Simulation summary

intermetallic Cr$_2$Rh (Fd-3m, No. 227) | SevenNet-l3i5 (machine-learned potential) | cell volume V (Z = 8) 307.9 Å³